Computed values

Task: estimate the SevenNet-0 (machine-learned potential) result for hexagonal Ni2PBr (P-6m2).
Answer: unit-cell volume 61.42 Å³ and number of formula units Z 1

Task: estimate the DFT (r2SCAN) result for hexagonal Hf6GaAs2 (hafnium gallium arsenide) (P-62m).
Answer: unit-cell volume (Z = 1) 173.3 Å³